First-principles data

With hybrid DFT (HSE06), we obtain for Cd3Sn3BiAs2Sb3 in Cm a CdSnAsSb–CdSnBiSb mixing energy (R3m endmembers as reference) of -2.568 meV per atom.